{"formula": "C22H16Cl4CuS18", "sg": "P-1", "xc": "r2SCAN+rVV10", "average Cu Bader charge [e]": 0.96, "average C Bader charge [e]": -0.27, "average H Bader charge [e]": 0.11, "average S Bader charge [e]": 0.32, "average Cl Bader charge [e]": -0.64}
{"formula": "Al2SiS", "sg": "I-42d", "xc": "PET-MAD-S 1.6 (machine-learned potential)", "Hill-averaged shear modulus G_H [GPa]": 34.15, "polycrystalline Young's modulus (Hill) [GPa]": 88.35, "elastic tensor component C11 [GPa]": 97.68, "elastic tensor component C12 [GPa]": 60.65, "elastic tensor component C13 [GPa]": 53.80, "elastic tensor component C33 [GPa]": 110.5}
{"formula": "Na3TaF8", "sg": "C2/c", "xc": "GW (G₀W₀@PBE)", "computed minimum direct energy gap [eV]": 9.082}
{"formula": "BSeF", "sg": "C2/m", "xc": "r2SCAN+rVV10", "E(VB) − E(VB−1) [eV]": 0.34}
{"formula": "V5W3", "sg": "Cmmm", "xc": "MACE-MPA-0 (machine-learned potential)", "V/N [Å^3/atom]": 15}
{"formula": "monolayer ZrS2 on Pt3Sn(111)", "xc": "r2SCAN+rVV10 with HSE06 band edges", "remark": "this method failed a lab check: a barrier's change between two contacts, against spectra", "barrier height Φ_Bn [eV]": 0.475, "barrier height Φ_Bp [eV]": 1.511}
{"formula": "WMoB", "sg": "Fmmm", "case": "partner: sapphire(0001)", "xc": "r2SCAN", "W_adh with a sapphire (0001) substrate from r²SCAN [J m-2]": 1.25, "r2SCAN ratio of work of adhesion on sapphire(0001) to work of cohesion": 0.20}
{"formula": "ZnGeN2", "sg": "I-42d", "xc": "HSE06", "computed smallest direct band-gap energy E_g,dir [eV]": 3.00, "computed band-gap energy (incl. SOC) [eV]": 3.00, "observed": "ZnGeN2 (Pna21): band gap = 3.4 eV (direct)"}
{"formula": "La2Cl5At", "sg": "Pm", "case": "neutral Cl vacancy (site 1 of 5), 32-atom cell", "xc": "DD-RSH-CAM", "computed largest E_g near the Fermi energy [eV]": 3.056, "computed gap between the highest occupied and lowest unoccupied levels [eV]": 1.864, "net spin magnetisation per cell [Bohr magnetons]": 1, "largest atomic spin magnetic moment [Bohr magnetons]": 0.151}
{"formula": "RhPdP", "sg": "F-43m", "xc": "r2SCAN", "computed E_g [eV]": 0.0}
{"formula": "CuTi2O2(PO4)2", "sg": "P2_1/c", "xc": "r2SCAN", "Cu 3d PDOS per atom integrated over occupied states": 9.2, "occupied Cu 3d band center relative to the valence band maximum [eV]": -1.90, "Ti 3d PDOS per atom integrated over occupied states": 2.0, "occupied Ti 3d band center relative to the valence band maximum [eV]": -3.91, "P 3p PDOS per atom integrated over occupied states": 1.0, "occupied P 3p band center relative to the valence band maximum [eV]": -6.07}
{"formula": "KCuH2", "sg": "C2/m", "case": "uniaxial strain ∥ [001]: +2%", "xc": "PBEsol", "remark": "without LO-TO splitting", "maximum zone-center phonon frequency (no LO-TO splitting) [cm⁻¹]": 1381}